1. CaNi7O12 (Im-3): r2SCAN net magnetic moment 0.3 μB per atom
2. trigonal CdZn₄Te₅ (P3m1): r2SCAN shifted to the HSE06 gap + spin-orbit coupling refractive index at long wavelengths 2.71, electronic permittivity 7.33, refractive index at 589 nm 3.00, birefringence at long wavelengths 0.043, birefringence at 589 nm 0.088, onset of direct absorption at 1 per μm 1.85 eV
3. D019 WCo₃, dilute limit of P doping: r2SCAN (remark: it replaces Co; with a chemical potential of 0.0 eV for the replaced atom) heat of solution from its element -0.49 eV
4. monoclinic NaLiZrSe₃ (C2/m): r2SCAN density 4.413 g/cm³, mean distance to the nearest neighbour 2.743 Å, lattice constant a 6.870 Å, lattice constant b 11.72 Å, lattice constant c 7.049 Å, β of the conventional cell 108.3 °
5. trigonal LiYMgF₆ (P312), temperature: 300: HSE06 lattice thermal conductivity in its best direction at 300 K by the Boltzmann equation in HSE06 4.97 W/(m K), mean lattice thermal conductivity with one isotope of each element at 300 K by the Boltzmann equation in HSE06 4.11 W/(m K), share of the heat-carrying phonons' scattering that is by four-phonon collisions at 300 K by the Boltzmann equation in HSE06 9.0 %, free path beyond which half of the heat is carried at 300 K by the Boltzmann equation in HSE06 15.3 nm, lattice thermal conductivity along a at 300 K by the Boltzmann equation in HSE06 3.66 W/(m K), lattice thermal conductivity along b at 300 K by the Boltzmann equation in HSE06 3.66 W/(m K)
6. TaCuSi2 (P4/nmm): PET-OMat-S (machine-learned potential) shear modulus (Hill average) 74.02 GPa, Young's modulus (Hill average) 192.5 GPa, elastic constant C11 230.6 GPa, elastic constant C12 168.5 GPa, elastic constant C13 112.4 GPa, elastic constant C33 213.1 GPa
7. monoclinic Na₂PuS₃ (C2/m): r2SCAN mean electron effective mass 11.00 electron masses
8. lapieite (CuNiSbS₃): r2SCAN (remark: signs depend on the cell's orientation) piezoelectric stress coefficient (e14) -0.17 C/m², piezoelectric stress coefficient (e25) 0.12 C/m², piezoelectric stress coefficient (e36) -0.07 C/m²
9. rhombohedral Ca₃LaY₃Te₈ (R3̄m), neutral tellurium-on-calcium antisite (Te_Ca), 30-atom simulation cell, with respect to the elemental phases: PET-OMAD-S (machine-learned potential) (remark: doubtful: the cell, or its vacuum, may be too small for this result) formation energy 2.6 eV
10. tetragonal FeRh₂Pt (I4̄m2), (100) facet, thickness t = 3.8 Å: PBEsol+SOC density of states within about 0.2 eV of the Fermi level 1.607 states/eV per atom, largest spin moment on one atom 3.089 μB, largest orbital moment on one atom, in size 0.070 μB
11. rhombohedral MgHgO₂ (R3̄m), -1.2% axial strain in the [0001] direction: r2SCAN energy relative to the unstrained cell 2.528 meV/atom, uniaxial stress, positive in tension -4.910 GPa
12. rhombohedral Na₄Pt₃O₈ (R3̄m): r2SCAN shifted to the HSE06 gap refractive index at 589 nm (across c) 2.30, refractive index at 589 nm (along c) 2.04
13. GeH3F (P21/c): HSE06+D3 calculated smallest direct gap 7.126 eV, hole mass (harmonic mean over directions) 2.939 m_e
14. cubic VFe₂ (Fd3̄m): PBEsol+DMFT calculated band gap 0.0 eV
15. monoclinic SrGa₂O₄ (P2₁/c), strontium self-interstitial (Srᵢ), Δμ at the growth limit of lowest defect ΔHf: r2SCAN with HSE06 band edges (remark: further charges may be stable) formation energy with Fermi level at valence band top (charge +2) -6.14 eV
16. monoclinic YScZn₃ (C2/m): r2SCAN formation energy -0.3 eV per atom